Calculated properties

C$_{22}$H$_{26}$CdN$_4$O$_6$ in C2 by r²SCAN+rVV10 -> calculated minimum vertical gap between the valence and conduction bands 4.14 eV